DFT results

Sr4ZrN4 (P-1) / the study of doping limits (r²SCAN, against HSE06's band edges) / n-type dopability limit below the conduction-band minimum (CBM): -0.88 eV / Fermi-level limit for hole doping, measured upward from the top of the valence band: 0.72 eV / lower of the n-type and p-type doping limits: -0.88 eV
BaRh$_{2}$Ga$_{9}$ (P6/mmm) / DFT (r2SCAN) / formation energy per atom: -0.49 eV/atom
Ag2ZnAl (P2/m) / DFT (r2SCAN) / bare intraband plasma frequency ħω_p: 7.96 eV / minimum principal-axis bare plasma energy ħω_p,min: 7.85 eV / lowest plasmon energy: 9.94 eV / plasmonic quality factor −ε$_{1}$/ε$_{2}$ at 633 nm: 0.86 / opaque-surface solar absorptance α$_{sol}$: 22 % / daylight transmittance of a 10 nm film: 20 %
Sn$_{0.57}$Zn$_{0.43}$O$_{1.57}$ glass / r²SCAN+rVV10 (remark: a learned potential made the glass) / mass per unit volume: 6.356 g cm⁻³ / E: 122.559 GPa / average cation CN: 5.272 / average bond distance: 2.042 angstrom / per-atom formation energy: -1.705 eV/atom
HfTiN2 (P4/mmm), (110) surface, ending in HfTiN2 over HfTiN2 / DFT (r2SCAN) / azimuthally averaged tensile surface stress: 3.6 N/m
P4/mmm CoPt(001) on Fm-3m MnS(100) / r²SCAN+rVV10 (remark: this method failed a lab check: work of separation) / ideal work of separation (W$_{sep}$): 2.14 J/m^2
Ba3SrRu2O9 (P-3m1) / DFT (r2SCAN) / 298 K rms displacement ⟨u_c²⟩^(1/2) of barium atoms: 0.099 angstrom / √⟨u_⊥c²⟩ of Ba at 298 K: 0.088 angstrom / 298 K rms displacement ⟨u_c²⟩^(1/2) of strontium atoms: 0.063 angstrom / √⟨u_⊥c²⟩ of Sr at 298 K: 0.069 angstrom / 298 K rms displacement ⟨u_c²⟩^(1/2) of ruthenium atoms: 0.062 angstrom / √⟨u_⊥c²⟩ of Ru at 298 K: 0.057 angstrom
InAl2P2N (P3m1) / PET-OMAD-S (machine-learned potential) / formation energy per atom: -0.43 eV/atom
ordered CuAl$_{0.5}$In$_{0.5}$W$_{2}$O$_{8}$ (C2) / DFT (PBEsol) / reciprocal of the direction-averaged inverse hole effective mass: 2.084 m_0 / Hill-averaged shear modulus G$_{H}$: 57.16 GPa / modulus of elasticity (Hill average): 152.2 GPa / maximum zone-centre vibrational frequency of the computational cell: 861.3 cm^-1 / mixing energy relative to CuInW$_{2}$O$_{8}$ and CuAlW$_{2}$O$_{8}$ in the C2/c structure: 14.51 meV atom⁻¹ / Poisson's ratio (Voigt–Reuss–Hill average): 0.331
Cu$_{3}$Mo$_{2}$O$_{9}$ (P-1) / r²SCAN+U+rVV10 / crystal density: 4.86 g cm⁻³ / E$_{compound}$ − E$_{competing}$ phases: 29 meV atom⁻¹
RaCa$_{2}$As$_{2}$ (P-3m1) / r²SCAN+rVV10 / formation energy per atom: -1.36 eV/atom
BaGaAlS$_{4}$ (P4/nbm), valence-band holes / r²SCAN + spin-orbit coupling / maximum PF/τ at 300 K: 12 ×10¹⁰ W/(m K² s) / maximum PF/τ at 600 K: 24 ×10¹⁰ W/(m K² s) / maximum PF/τ at 900 K: 31 ×10¹⁰ W/(m K² s)
TlBiSeCl$_{2}$ (Cmcm) / r²SCAN+rVV10 shifted to the HSE06 gap / refractive index at 589 nm for light polarized along a: 2.89 / RI at 589 nm (along b): 2.63 / real part of the refractive index for E ∥ c at 589 nm: 3.05
Pd$_{6}$Ag$_{5}$Sb (Immm) / DFT (r2SCAN) / bare intraband plasma frequency ħω_p: 5.02 eV / minimum principal-axis bare plasma energy ħω_p,min: 4.60 eV / plasmonic quality factor −ε$_{1}$/ε$_{2}$ at 633 nm: 0.55 / opaque-surface solar absorptance α$_{sol}$: 35 % / daylight transmittance of a 10 nm film: 31 % / width of the energy range where the principal components of Re ε differ in sign: 0.00 eV
Tl3BiCl6 (P42/m), (110) surface, ending in half a plane of Tl over Cl, from the bulk band edges / r²SCAN+rVV10 / VBM depth below vacuum: 6.19 eV
Li$_{4}$NiTiO$_{6}$ (C2) / r²SCAN+U / average volume per atom: 8.4 Å³ per atom